tetragonal BaNi<sub>2</sub>P<sub>2</sub> [I4/mmm] by DFT-r2SCAN -> superconducting energy gap 0.53 meV, relative width of the superconducting gap distribution 50 %, London magnetic penetration depth 51 nm, SC coherence length (ξ) 120 nm, Sommerfeld constant γ including the electron-phonon factor (1 + λ) 13 mJ/(K² mol of formula units), sum of the spin-up and spin-down DOS at the Fermi energy 0.65 per eV per atom
monoclinic SrHoAgTe<sub>3</sub> [P2<sub>1</sub>/m] by r2SCAN+rVV10 shifted to the HSE06 gap -> static index of refraction (electronic only) 2.80, electronic part of the relative permittivity (ε<sub>el</sub>) 7.85, refractive index at a wavelength of 589 nm 3.18, zero-frequency electronic birefringence Δn(0) 0.054, birefringence Δn at 589 nm 0.092, direct absorption onset at α = 1 μm⁻¹ 1.78 eV
MgZnC [P4222] by DFT-r2SCAN -> effective mass of electrons 0.12 m_e
orthorhombic RaThInP<sub>3</sub> [Cmcm] by DFT-r2SCAN -> heat of formation -1.1 eV/atom
69.3SiO<sub>2</sub>-19.6B<sub>2</sub>O<sub>3</sub>-11.1Al<sub>2</sub>O<sub>3</sub> glass (mol%) by r2SCAN+rVV10 (remark: a learned potential made the glass) -> density (d) 2.196 g cm⁻³, elastic modulus 59.919 GPa, mean cationic coordination number ⟨CN⟩ 3.727, mean bond distance 1.580 angstrom, formation energy -2.855 eV/atom
monoclinic Tl<sub>2</sub>CdNpCl<sub>8</sub> [P2/m] by r2SCAN+rVV10 -> theoretical energy band gap 1.5 eV
hexagonal TlCoCl<sub>3</sub> [P6<sub>3</sub>/mmc] by r2SCAN+U -> EFG V<sub>zz</sub> (Cl) -6.87 ×10²¹ V/m², (V<sub>xx</sub> − V<sub>yy</sub>)/V<sub>zz</sub> at the Cl site 0.36, absolute value of the nuclear quadrupole coupling constant of chlorine 13.6 MHz, highest ν<sub>NQR</sub>(Cl) 6.93 MHz
Ru3In on amorphous Al2O3 by DFT-r2SCAN (remark: a learned potential made the glass; this method failed a lab check: effective work function on HfO₂) -> WF_eff 4.209 eV
rhombohedral LuBiPo<sub>3</sub> [R3m] by HSE06+D3 (remark: without spin-orbit coupling) -> theoretical energy band gap 0.6 eV
monoclinic InAl<sub>2</sub>As<sub>2</sub>Bi [Pm], fixed InAl<sub>2</sub>As<sub>2</sub>Sb cell by DFT-r2SCAN -> average nearest-neighbor distance ⟨d<sub>NN</sub>⟩ 2.532 angstrom, Bi-site bond length averaged over the 4 nearest neighbours 2.744 angstrom
orthorhombic Cs<sub>2</sub>TiSe<sub>3</sub> [Cmcm], +2% (010) biaxial strain by DFT-HSE06 -> distance from Se to its farthest first-shell neighbor 2.543 angstrom, out-of-plane strain ε<sub>⊥</sub> for the (010) orientation -1.443 %
Sr2MgAs2 [Ibam] by r2SCAN+rVV10 -> elastic constant C<sub>11</sub> 54.8 GPa, elastic constant C<sub>12</sub> 44.2 GPa, elastic constant C<sub>13</sub> 30.4 GPa, elastic constant C<sub>22</sub> 86.6 GPa, elastic constant C<sub>23</sub> 21.1 GPa, elastic constant C<sub>33</sub> 86.6 GPa
tetragonal Ti<sub>3</sub>Fe<sub>2</sub>Zn [P4/mmm], 2.5 GPa by DFT-r2SCAN -> minimum optical phonon frequency ω<sub>min</sub> at the Γ point (imaginary modes negative) 106.0 1/cm
Fe3Ga [Immm], -1% uniaxial strain along [010] by DFT-PBEsol -> theoretical energy band gap 0.0 eV
trigonal LiInP [P-3m1] by DFT-PBEsol -> heat of formation -0.4 eV/atom
cubic In<sub>7</sub>Te [Fm-3m], +1.5% strain along [110], no Poisson relaxation by DFT (LDA) (remark: doubtful: the k-mesh, or the interpolation on it, may be too coarse) -> DOS within ~0.2 eV of E<sub>F</sub> 0.384 states/eV per atom
NdPd2Ge [Pnma] by DFT-r2SCAN -> elastic constant C<sub>44</sub> 27.2 GPa, elastic constant C<sub>55</sub> 49.9 GPa, elastic constant C<sub>66</sub> 40.1 GPa
orthorhombic TmAgSe<sub>2</sub> [P2<sub>1</sub>2<sub>1</sub>2<sub>1</sub>], Zr at the Tm position (Zr<sub>Tm</sub>) by DD-RSH-CAM (remark: 4f levels left out) -> (0/1+) donor level above the valence band 1.51 eV, (0/1+) donor level below the conduction band 0.78 eV, (1−/0) acceptor level above the valence band 2.19 eV, (1−/0) acceptor level below the conduction band 0.10 eV
monoclinic Ru<sub>4</sub>Al<sub>13</sub> [C2/m] by DFT-r2SCAN -> mean atoms-in-molecules (AIM) charge on Ru -4.87 e, mean atoms-in-molecules (AIM) charge on Al 1.50 e
TiP on α-Ga2O3(0001) by r2SCAN with HSE06 band edges (remark: this method failed its lab check) -> barrier height Φ<sub>Bn</sub> 0.31 eV, barrier height Φ<sub>Bp</sub> 4.31 eV
monoclinic Co<sub>3</sub>(C<sub>2</sub>O<sub>4</sub>)(SeO<sub>3</sub>)<sub>2</sub> [C2/m] by r2SCAN+U -> bulk modulus B<sub>0</sub> 72 GPa
Cu2CdPbSe2Te2 [Fmm2], at 2 GPa by DFT (LDA) -> volume per atom 26 Å^3/atom
tetragonal LaCo<sub>2</sub>GeSb [P4/nmm], fixed LaAg<sub>2</sub>GeSb cell by DFT-PBEsol -> DOS within ~0.2 eV of E<sub>F</sub> 1.069 states/eV per atom, spin polarization near the Fermi level 5.68 %, maximum local spin moment 0.888 μB
F-43m GaAs(110) on R-3m TlSbTe2(10-14), fit 3 by r2SCAN+rVV10 -> work per unit area to separate the interface into two free surfaces 0.400 J/m2, shortest interatomic distance across the interface 2.64 angstrom, interface dipole barrier 0.662 eV
tetragonal Cd<sub>2</sub>SnGeP<sub>4</sub> [I-4] by DFT-r2SCAN -> powder SHG coefficient 110 pm/V, maximum second-order NLO coefficient d for co-polarized fundamental and SH waves 151 pm/V, Miller coefficient 0.117 pm/V
P, two-dimensional (2D) nanosheet by r2SCAN+D4 -> valence band maximum below the vacuum level 5.2 eV
(110)-oriented tetragonal GaGe<sub>2</sub>Sb surface [I-42d], thickness t = 10.4 Å by v2-sregTM -> DOS within ~0.2 eV of E<sub>F</sub> 0.147 states/eV per atom
orthorhombic NaGe<sub>3</sub>P<sub>3</sub> [Pmc2<sub>1</sub>], 600 K by DFT-r2SCAN -> phonon thermal conductivity 1.9 W m⁻¹ K⁻¹, isotopically pure lattice thermal conductivity 2.0 W m⁻¹ K⁻¹, phonon thermal conductivity κ<sub>ph</sub> in grains of size 100 nm 1.6 W m⁻¹ K⁻¹, lattice thermal diffusivity 1.1 mm²/s, C<sub>V</sub> per unit volume 1.77 MJ/(m³ K), heat-capacity-weighted anharmonic linewidth (% of frequency) 2.8
AgAl3As2Te2 [P-4m2] by r2SCAN+rVV10 -> elastic shear modulus 25 GPa, Young's modulus E 66 GPa
monoclinic Zn<sub>2</sub>Ge<sub>2</sub>SbP<sub>3</sub> [C2] by DFT-r2SCAN -> optical dielectric constant calculated with r2SCAN 12.42
Fm-3m Al(111) on Fm-3m Cs2ZrCl6(111) by r2SCAN+rVV10 (remark: this method failed a lab check: work of separation) -> work per unit area to separate the interface into two free surfaces 0.268 J/m2
K2SeBr6 [P4/mnc], interstitial H by r2SCAN+rVV10 with HSE06 band edges -> (0/1+) donor level above the valence band 1.35 eV, (0/1+) donor level below the conduction band 1.12 eV